BaRu₂P₂ (No. 69) by GGA-PBEsol => cell volume V 385.0 Å³, number of atoms in the cell 20, volume per atom 19.25 Å³
Mg₄PtPdGe₂ (No. 187) by GGA-PBEsol => conventional cell volume (8 atoms) 140.6 Å³, volume per atom 17.57 Å³
BaGeP (No. 187) by HSE03 => unit cell volume (3 atoms) 81.68 Å³
Ba₂CaZn₃O₃S₃ (No. 146) by GGA-PBEsol => volume of the conventional unit cell (hexagonal axes, Z = 3) 695.6 Å³, volume per atom 19.32 Å³
Y₅AgTe₄ (No. 87) by r²SCAN => unit-cell volume 578.2 Å³, number of formula units Z 2, volume per atom 28.91 Å³
Ba6YCu3O11 (Cm) by r²SCAN => unit cell volume 709.4 Å³, number of atoms in the cell 42, volume per atom 16.89 Å³
In₂CrF₄ (No. 139) by CHGNet 0.3.0 (machine-learned potential) => cell volume V (14 atoms) 258.3 Å³
ordered Mg₀.₂₅Cd₀.₅Zn₀.₂₅S (No. 6) by MACE-MPA-0 (machine-learned potential) => unit cell volume (8 atoms) 190.7 Å³, volume per atom 23.84 Å³
PtNi₂ (No. 10) by GGA-PBEsol => unit cell volume (6 atoms) 72.66 Å³
AuCuSn₂ (No. 164) by MACE-MPA-0 (machine-learned potential) => unit-cell volume 86.11 Å³, number of formula units Z 1, volume per atom 21.53 Å³
Cu₄AgIn (No. 65) by rev-vdW-DF2 => unit-cell volume 170.8 Å³, number of atoms in the cell 12
GeSc₂Te₄ (No. 119) by r²SCAN => conventional cell volume 408.4 Å³, number of atoms in the cell 14
Ba₂Au₄GaSn₃ (No. 115) by r²SCAN => unit cell volume 255.5 Å³, number of atoms in the cell 10
Ga₃Al₂P₃As₂ (No. 44) by GFN1-xTB (tight binding) => unit-cell volume 446.0 Å³, number of formula units Z 2, volume per atom 22.30 Å³
zircon-type YVO₄ by HSEsol => unit cell volume (24 atoms) 310.3 Å³, volume per atom 12.93 Å³
Sr₂CuAu₃Ga₄ (No. 115) by r²SCAN => unit cell volume 208.0 Å³, number of atoms in the cell 10
Heusler Ni₂TiGa by r²SCAN => volume of the conventional unit cell (Z = 4) 198.2 Å³
Cd₆S₄SeTe (No. 156) by GGA-PBEsol => volume of the conventional unit cell (Z = 1) 318.8 Å³, volume per atom 26.57 Å³
Ba₂Zn₄Al₂SiGe (No. 38) by DFT-LDA => cell volume V 405.0 Å³, number of formula units Z 2
AuCu I by GGA-PBEsol => unit cell volume 28.43 Å³, number of atoms in the cell 2
FeSi₃ (No. 65) by r²SCAN => volume of the conventional unit cell 425.3 Å³, number of atoms in the cell 32
NaBa₁₇Ca₉O₂₇ (No. 8) by PBE0 => volume of the unit cell (108 atoms) 1981 Å³
KCuS2 (C2/c) by r²SCAN => cell volume (16 atoms) 432.5 Å³
MgNi (No. 123) by MS2 => conventional cell volume 27.10 Å³, number of atoms in the cell 2
MgWPd₆ (No. 123) by r²SCAN => cell volume V 119.9 Å³, number of atoms in the cell 8
Ca₂NF (No. 164) by PBE+D3(BJ) => unit-cell volume (4 atoms) 61.63 Å³
RuSi₄P₄ (No. 1) by Hartree-Fock => unit cell volume 161.4 Å³, number of formula units Z 1
InAlAsSb (No. 160) by PET-MAD-S 1.6 (machine-learned potential) => volume of the conventional unit cell (hexagonal axes) 277.4 Å³, number of formula units Z 3, volume per atom 23.12 Å³
Mn₅Ti₇O₁₆ (No. 2) by r2SCAN+U => unit cell volume 650.2 Å³, number of formula units Z 2, volume per atom 11.61 Å³
SrHgCdF₆ (No. 174) by r2SCAN+rVV10 => cell volume V (Z = 1) 115.2 Å³
PbMg(CO₃)₂ (No. 148) by r2SCANh => cell volume V (hexagonal axes) 347.1 Å³, number of atoms in the cell 30
KLaS2 (R-3m) by r2SCAN+rVV10 => conventional cell volume (hexagonal axes, 12 atoms) 343.8 Å³